orthorhombic K2ZnS2 [Ibam, orthorhombic] by r²SCAN+rVV10 -> K 3p electron count per atom (filled states) 6.0, DOS-weighted average of E − E_VBM over occupied K 3p states -13.07 eV, Zn 3d electron count per atom (filled states) 10, DOS-weighted average of E − E_VBM over occupied Zn 3d states -5.67 eV, S 3p electron count per atom (filled states) 5.3, DOS-weighted average of E − E_VBM over occupied S 3p states -1.26 eV
trigonal RbAgSiF6 [P312, trigonal] by r²SCAN (remark: doubtful) -> orientationally averaged effective hole mass (harmonic average) 9.095 m0
monoclinic LiNi3AlO5 [Cm, monoclinic], (201)-oriented surface by r²SCAN -> surface energy σ 1.16 J/m2
hexagonal Nb4AlC3 [P63/mmc, hexagonal] by r²SCAN -> average QTAIM charge of Nb 1.44 e, average QTAIM charge of Al -0.27 e, average QTAIM charge of C -1.83 e
tetragonal Sr3Zr2O7 [I4/mmm, tetragonal], mobile holes (h⁺) by r²SCAN + spin-orbit coupling -> (PF/τ)_max (300 K) 9.6 ×10¹⁰ W/(m K² s), (PF/τ)_max (600 K) 26 ×10¹⁰ W/(m K² s), (PF/τ)_max (900 K) 36 ×10¹⁰ W/(m K² s)
monoclinic Cs2TlPb2F7 [C2/m, monoclinic] by r²SCAN -> conduction-band density-of-states effective mass 2.1 m0, NC (300 K) 7.6e+19 per cm³, CB1–CB2 separation 0.48 eV, mh 1.2 m0, mh* (DOS) 1.2 m0, valence band effective density of states Nv at 300 K 3.5e+19 per cm³
hexagonal Zr17Al7 [P-6m2, hexagonal] by a learned potential, on a structure that the potential relaxed and DFT didn't -> equilibrium volume V0 from ML force field relaxation only (no DFT relaxation) 20.62 Å3/atom, MLIP formation energy (MLIP-relaxed structure, no DFT relaxation) -0.293 eV/atom, ML-potential decomposition energy (negative if stable, structure relaxed by the potential and not by DFT) 46 meV per atom
orthorhombic Bi3B5O12 [Pnma, orthorhombic], Vac_{Bi}, direct coordinates 0.04 0.25 0.19, Wyckoff symbol 4c by r²SCAN+rVV10 with HSE06 band edges -> zero-phonon line (ZPL) for electron capture at q = -2 3.42 eV, relaxation energy for electron capture in charge state -2 1.37 eV, average phonon energy for electron capture in charge state -2 73 meV, lower bound on the electron–phonon coupling strength (Huang–Rhys S) for electron capture at defect charge -2 18.8, classical barrier for electron capture by multiphonon emission at a center of charge -2 0.77 eV, Eem (radiative e⁻ capture, initial charge -2) 2.05 eV